First-principles data

Fe<sub>2</sub>CoNi<sub>3</sub> (P-3m1) | PBEsol+DMFT | long-time d-shell moment in the paramagnet (maximum over sites) 1.770 μ_B | largest instantaneous d-shell moment m<sub>inst</sub> 2.363 μ_B | mass enhancement factor 2.898
ordered AuIn<sub>0.5</sub>Ga<sub>0.5</sub>Se<sub>2</sub> (I-4) | r²SCAN+rVV10 | n(Au 5d) per atom summed over filled states 9.7 | mean energy of the filled gold 5d states measured from the Fermi level -3.42 eV | n(In 5s) per atom summed over filled states 1.1 | mean energy of the filled indium 5s states measured from the Fermi level -6.62 eV | n(In 5p) per atom summed over filled states 1.5 | n(Ga 4s) per atom summed over filled states 1.1
XeF<sub>4</sub> (xenon tetrafluoride) (P2<sub>1</sub>/c) | r²SCAN+rVV10 | energy above the convex hull 0.0 meV/atom | E<sub>coh</sub> per atom 1.48 eV per atom | mass per unit volume 4.40 g/cm3 | formation energy E<sub>f</sub> calculated with spin–orbit coupling (SOC) -0.781 eV per atom [lab value: density 4.04 g/cm³ (monoclinic, single crystal, from unit cell), formation enthalpy -62.5 kcal/mol, or -0.542 eV/atom (solid, single crystal, 298 K)]
FrGaSeS (P-1) | r²SCAN+rVV10 shifted to the HSE06 gap | refractive index in the long-wavelength limit 2.09 | high-frequency dielectric constant 4.37 | index of refraction at 589 nm 2.17 | optical birefringence (λ → ∞) 0.143 | birefringence at 589 nm 0.162 | constringence 18
film of Mo<sub>2</sub>GaC(0001) on SiS<sub>2</sub>(100) | r²SCAN+rVV10 (remark: this method failed a lab check: work of separation) | separation work 2.25 J m⁻²
NiP<sub>2</sub>O<sub>7</sub> (P-1) | r²SCAN+U | hydrostatic pressure coefficient of the energy gap -6.8 meV/GPa | computed hydrostatic deformation potential of the gap (dE_g/dlnV) 0.30 eV | computed slope of the minimum direct gap vs. ln(V/V<sub>0</sub>) 0.53 eV | d ln μ/d ln V of the magnetic moment μ 0.04 | bulk modulus B 43.4 GPa
SrWMnP<sub>2</sub> (I-4m2) | DFT-r2SCAN | n(W 5d) per atom summed over filled states 5.4 | mean energy of the filled tungsten 5d states measured from the Fermi level -2.86 eV | n(Mn 3d) per atom summed over filled states 5.8 | mean energy of the filled manganese 3d states measured from the Fermi level -2.77 eV | n(P 3p) per atom summed over filled states 4.0 | mean energy of the filled phosphorus 3p states measured from the Fermi level -4.17 eV
SrAl<sub>2</sub>Si<sub>2</sub> (P-3m1), (10-10) facet, terminated by half a layer of Sr, with AlSi beneath | DFT-r2SCAN | outward relaxation of surface Sr atoms relative to the slab center -0.11 Å
KFeP<sub>2</sub>O<sub>7</sub> (potassium iron(III) pyrophosphate) (P2<sub>1</sub>/c) | r²SCAN+U | nearest-neighbour bond length d(P–O) 1.50 Å | nearest-neighbour bond length d(Fe–O) 1.95 Å | nearest-neighbour bond length d(K–O) 2.74 Å
MgNpCl<sub>6</sub> (R-3) | r²SCAN+rVV10 | magnetic moment at the Np site 2.87 μ_B
Ga<sub>8</sub>As<sub>7</sub>N (F-43m) | DFT-r2SCAN | average on-site IFC (Ga) 155 N/m | average on-site IFC (As) 187 N/m | average on-site IFC (N) 134 N/m
Pt<sub>2</sub>Zn<sub>4</sub>InSi (P-6m2), on the lattice of Pt2Zn4AlSi | DFT-HSE06 | computed bandgap energy 0.00 eV
Na<sub>2</sub>YScSeS<sub>3</sub> (Pm) | DFT-HSE06 | enthalpy of formation -1.97 eV per atom
P-1 HfZrO4(001) [baddeleyite (001)] on Pbca HfO2(010) | r²SCAN+rVV10 with HSE06 band edges | barrier height for holes going from HfZrO<sub>4</sub> to HfO<sub>2</sub> 0.50 eV | barrier height for electrons going from HfO<sub>2</sub> to HfZrO<sub>4</sub> -0.15 eV
film of BaAgSb(0001) on K<sub>3</sub>P(0001) | r²SCAN+rVV10 with HSE06 band edges | barrier height for holes going from BaAgSb to K<sub>3</sub>P 0.793 eV | barrier height for electrons going from K<sub>3</sub>P to BaAgSb 0.275 eV
C<sub>20</sub>H<sub>14</sub> (P2<sub>1</sub>) | r²SCAN+rVV10 | enthalpy of formation 0.09 eV per atom